{"formula": "Ba2OTe", "sg": "Cmcm", "xc": "r²SCAN+rVV10", "√⟨u²⟩ per Cartesian component for Ba at 0 K [angstrom]": 0.042, "√⟨u²⟩ per Cartesian component for O at 0 K [angstrom]": 0.066, "√⟨u²⟩ per Cartesian component for Te at 0 K [angstrom]": 0.044}
{"formula": "AlCrO8Pt2", "sg": "Immm", "xc": "DFT-r2SCAN", "√⟨u²⟩ per Cartesian component for Pt at 0 K [angstrom]": 0.023, "√⟨u²⟩ per Cartesian component for Al at 0 K [angstrom]": 0.043, "√⟨u²⟩ per Cartesian component for Cr at 0 K [angstrom]": 0.035, "√⟨u²⟩ per Cartesian component for O at 0 K [angstrom]": 0.050}
{"formula": "PbSnTe2", "sg": "R3m", "xc": "r²SCAN+rVV10", "√⟨u²⟩ per Cartesian component for Pb at 0 K [angstrom]": 0.041, "√⟨u²⟩ per Cartesian component for Sn at 0 K [angstrom]": 0.046, "√⟨u²⟩ per Cartesian component for Te at 0 K [angstrom]": 0.043}
{"formula": "In2P2Sr", "sg": "P63/mmc", "xc": "r²SCAN+rVV10", "√⟨u²⟩ per Cartesian component for Sr at 0 K [angstrom]": 0.043, "√⟨u²⟩ per Cartesian component for In at 0 K [angstrom]": 0.040, "√⟨u²⟩ per Cartesian component for P at 0 K [angstrom]": 0.050}